DFT results

When orthorhombic Hf-Ta-Zn compound HfTaZn [No. 69] is calculated with GGA-PBEsol, the aggregate compressional wave velocity VP is 4.224 km/s, the shear sound speed (polycrystalline) is 2.201 km/s and the elastic Debye temperature θD is 283.5 K. When monoclinic Zr3TiCo4Ge4 (zirconium titanium cobalt germanide) [No. 6] (ε = +2.4% along [100], all other strain components zero) is calculated with MS1, the N(E) within ~0.4 eV of EF is 0.659 states/eV per atom. When hexagonal Sr-Zn-In compound SrZnIn [No. 187] is calculated with r²SCAN, the imaginary dielectric function ε2 (interband only) at 3 eV is 9.1 and the imaginary dielectric function ε2 (interband only) at 5 eV is 4.1. When orthorhombic HgCd3O4 (mercury cadmium oxide) [No. 47] is calculated with BEEF-vdW, the softest optical mode frequency at q = 0 (negative if unstable) is 69.12 1/cm. We ran r2SCAN+rVV10 on non-crystalline Si62B18C5H15 (ρ = 2.402 g/cm³) (remark: a learned potential made the glass; this method failed its lab check; its conductivities tend to be low) and found that its kAF (T = 300 K) is 0.695 W m-1 K-1 and its thermal diffusivity at 300 K is 0.352 mm²/s. We ran r²SCAN on monoclinic YScAl2N4 (yttrium scandium aluminum nitride) [No. 12] (+2.4% biaxial strain parallel to (010)) and found that its softest optical mode frequency at q = 0 (negative if unstable) is 159.9 1/cm, its average electronic part of the relative permittivity is 7.190 and its directionally averaged long-wavelength refractive index is 2.681. When trigonal ScHfO2 (scandium hafnium oxide) [No. 164] is calculated with r²SCAN, the formation energy is -2.99 eV/atom. When tetragonal Fe-Pt-Ni compound FePt4Ni4 [No. 139] (uniaxial strain ∥ [100]: -0.8%) is calculated with MACE-MPA-0 (machine-learned potential), the strain energy is 0.628 meV/atom and the uniaxial stress (+ tensile, − compressive) is -1.923 GPa. When monoclinic K2CaZrS4 (potassium calcium zirconium sulfide) [No. 10] is calculated with vdW-DF2, the formation energy is -2.03 eV/atom. When orthorhombic CoNbTe5 (cobalt niobium telluride) [No. 63] is calculated with r2SCAN+rVV10, the mean atomic volume is 26.0 Å³/atom. We ran r²SCAN on the (110) surface plane of antiperovskite InNTm3 and found that its surface energy σ is 1.56 J m-2. We ran r²SCAN on triclinic C4F2O2Tl [No. 2] and found that its hole effective mass mh* at 4° to the [1−10] axis is 1.7 m₀, its mh* (12° from c*) is 8.1 m₀ and its hole effective mass mh* at 31° from the (100) normal is 11 m₀. When HfTiSnC [P63mc] is calculated with r²SCAN, the imaginary dielectric function ε2 (interband only) at 3 eV is 16 and the imaginary dielectric function ε2 (interband only) at 5 eV is 13. When hexagonal SrMn2H6 (strontium manganese hydride) [No. 191] is calculated with HSE06 (remark: without LO-TO splitting), the maximum zone-center phonon frequency (no LO-TO splitting) is 1342 1/cm. We ran r2SCAN+rVV10 on rhombohedral BrOU [No. 166] and found that its small-sphere absorption in water over the 400–700 nm range is 12 μm²/μm³ and its small-sphere absorption in water over the 700–1350 nm range is 5.7 μm²/μm³. When orthorhombic Hf4AgAuN2 (hafnium silver gold nitride) [No. 38] is calculated with r²SCAN, the rigidity modulus is 85.9 GPa, the Young's modulus E is 222 GPa, the ν is 0.29, the ρ is 14 g cm⁻³, the bulk modulus (K) is 178 GPa and the universal anisotropy factor AU is 0.95. When Mn3WO6 [R-3] (-0.5% uniaxial strain along [11-20]) is calculated with PET-OMat-S (machine-learned potential) (remark: not the ground state), the strain energy is 0.113 meV/atom and the uniaxial stress (+ tensile, − compressive) is -0.593 GPa. When NiAs-type aluminum phosphide (under 4 GPa) is calculated with GFN1-xTB (tight binding), the softest optical mode frequency at q = 0 (negative if unstable) is 172.1 1/cm. When tetragonal Co-Ru-Ga compound Co4RuGa5 [No. 123] is calculated with r²SCAN, the mean atomic volume is 12.1 Å³/atom. We ran HSE06 on Si substituting for As in alpha-gallium arsenate (remark: further charges may be stable) and found that its acceptor ionization energy (0/-) is 1.76 eV and its charge-state transition level (0/-) under the CBM is 3.64 eV. We ran r²SCAN on orthorhombic ScCuSi2 (scandium copper silicide) [No. 63] and found that its Vzz at the Sc nucleus is 1.31 ×10²¹ V/m², its asymmetry parameter of the electric field gradient at Sc is 0.13, its unsigned quadrupole coupling constant (QCC) of Sc is 6.95 MHz, its highest NQR transition frequency for Sc is 1.49 MHz, its Vzz at the Cu nucleus is -1.06 ×10²¹ V/m² and its asymmetry parameter of the electric field gradient at Cu is 0.94. When Fe5Ni7 [C2/m] is calculated with r²SCAN, the mean Bader charge on iron atoms is 0.33 e and the mean Bader charge on nickel atoms is -0.24 e. We ran r²SCAN on the (100) surface plane of C15b LaMgNi4 (terminated by a half-occupied layer of Mg over 2 Ni) and found that its direction-averaged surface stress (tensile positive) is 1.7 N/m. When CoMnAlO4 [P4122] is calculated with r2SCAN+U shifted to the HSE06 gap, the n(0) is 2.03, the ε_inf is 4.11, the n(589 nm) is 2.16, the static electronic birefringence is 0.193, the birefringence at a wavelength of 589 nm is 0.266 and the direct absorption edge (α = 1 μm⁻¹) is 2.19 eV. When rhombohedral Ti-Ir-In compound Ti2Ir3In2 [No. 166] is calculated with r²SCAN, the plasma frequency along the a axis is 3.5 eV and the plasma frequency ωp along c is 4.0 eV. We ran r²SCAN on tetragonal RaPm2PdO5 (radium promethium palladium oxide) [No. 127] (remark: 4f levels left out) and found that its energy above hull (E_hull) is 0.0 meV/atom, its ρ is 8.60 g cm⁻³ and its formation energy with SOC is -2.848 eV/atom. We ran r²SCAN on tetragonal AgCuO4P [No. 82] and found that its separation of the two highest valence bands in the VBM spin channel is 0.00 eV. We ran PBEsol+DMFT on monoclinic Ni-Co-Pt compound Ni2Co8Pt [No. 12] and found that its maximum long-time d-shell magnetic moment in the paramagnetic phase is 1.042 Bohr magnetons, its largest instantaneous d-electron local moment is 1.696 Bohr magnetons and its mass enhancement m*/m is 2.614. We ran r²SCAN on triclinic I3O9Tl2 [No. 2] and found that its computed volume deformation potential of the minimum direct band gap is 1.51 eV and its bulk modulus (K) is 29.6 GPa. When monoclinic Al2Cu2Se3Te [No. 5] is calculated with PET-MAD-S 1.6 (machine-learned potential), the K0 is 62 GPa. When P21/m Nb2Se3(10-1) on Fm-3m YN(100) is calculated with r2SCAN+rVV10, the minimum interfacial distance is 2.91 Å and the interface dipole Δ is 1.28 eV. We ran r2SCAN+rVV10 on orthorhombic NaMgIn2Cl5 (sodium magnesium indium chloride) [No. 36] and found that its Vzz at the Na nucleus is 0.92 ×10²¹ V/m², its asymmetry parameter of the electric field gradient at Na is 0.82, its unsigned quadrupole coupling constant (QCC) of Na is 2.31 MHz, its highest NQR transition frequency for Na is 1.28 MHz, its Vzz at the Mg nucleus is -0.42 ×10²¹ V/m² and its asymmetry parameter of the electric field gradient at Mg is 0.20.